Task: estimate the MACE-MPA-0 (machine-learned potential) result for KScSSe (R3m).
Answer: cell volume (hexagonal axes) 299.1 Å³ and number of formula units Z 3

Task: estimate the MACE-MPA-0 (machine-learned potential) result for La4Pt2Pd2As3P (C2).
Answer: unit cell volume 1080 Å³ and number of formula units Z 4

Task: estimate the MACE-MPA-0 (machine-learned potential) result for B2NbO6Rb (R-3, no. 148) (remark: doubtful).
Answer: volume of the conventional unit cell (hexagonal axes) 419.1 Å³ and number of atoms in the cell 30

Task: estimate the WC result for KMgAs (P4/nmm).
Answer: unit cell volume 158.6 Å³ and number of formula units Z 2

Task: estimate the DFT-r2SCAN result for AsSiU (P2_1/m, no. 11).
Answer: unit cell volume 126.0 Å³ and number of formula units Z 2

Task: estimate the PW91 result for SiGe (P3m1).
Answer: unit cell volume 265.3 Å³ and number of formula units Z 6

Q: What does GFN1-xTB (tight binding) give for wurtzite GaP (P63mc)?
A: The conventional cell volume is 90.19 Å³ and the number of atoms in the cell is 4.

Task: estimate the r²SCAN+U result for BeFeGe2O6 (C2/c, no. 15).
Answer: unit cell volume (40 atoms) 450.0 Å³

Task: estimate the rVV10 result for Hf2SSe2Te (P3m1).
Answer: conventional cell volume 157.7 Å³, number of formula units Z 1 and volume per atom 26.29 Å³

Task: estimate the DFT-HSE06 result for BaO3Re (P6_3/mmc, no. 194).
Answer: cell volume 406.2 Å³ and number of atoms in the cell 30

Q: What does DFT (LDA) give for CuPtZn4 (C2/m, no. 12)?
A: The cell volume V (Z = 2) is 152.5 Å³ and the volume per atom is 12.71 Å³.

Q: What does DFT-r2SCAN give for BLu5Si3 (P6_3/mcm, no. 193)?
A: The conventional cell volume is 363.8 Å³, the number of formula units Z is 2 and the volume per atom is 20.21 Å³.

Q: What does DFT-r2SCAN give for UPdBi2 (P4/nmm)?
A: The unit cell volume is 205.7 Å³ and the number of formula units Z is 2.

Task: estimate the rVV10 result for B2S2O9 (C2).
Answer: cell volume 281.5 Å³ and number of atoms in the cell 26

Task: estimate the B3LYP result for Cu2GeS2Se2Zn (Fmm2, no. 42).
Answer: unit-cell volume (32 atoms) 688.6 Å³

Task: estimate the DFT-r2SCAN result for AlErNi (P-62m, no. 189).
Answer: unit cell volume (9 atoms) 157.1 Å³ and volume per atom 17.46 Å³

Q: What does SCAN+rVV10 give for AlTiW (P6_3/mmc, no. 194)?
A: The cell volume is 91.96 Å³, the number of formula units Z is 2 and the volume per atom is 15.33 Å³.

Task: estimate the rev-vdW-DF2 result for dinitrogen oxide (Pnma, no. 62).
Answer: volume of the unit cell 192.1 Å³ and number of atoms in the cell 12

Task: estimate the rev-vdW-DF2 result for HfSSe3Te2Zr2 (Cm, no. 8).
Answer: unit cell volume (18 atoms) 476.0 Å³

Task: estimate the SevenNet-0 (machine-learned potential) result for AlMg2Pt (P6_3/mmc, no. 194).
Answer: unit cell volume (8 atoms) 143.1 Å³ and volume per atom 17.89 Å³

Task: estimate the GFN1-xTB (tight binding) result for GeSi4Sn3 (P3m1, no. 156).
Answer: unit cell volume 209.0 Å³ and number of formula units Z 1

Q: What does r²SCAN+rVV10 give for In3Te2 (R-3m)?
A: The volume of the conventional unit cell (hexagonal axes, 15 atoms) is 452.1 Å³.

Task: estimate the HSEsol result for Lu2OSn (Cmcm, no. 63).
Answer: unit cell volume 337.4 Å³ and number of atoms in the cell 16

Q: What does DFT-PBEsol give for Al3Ga2InSb6 (R3, no. 146)?
A: The unit cell volume (hexagonal axes, Z = 3) is 1074 Å³.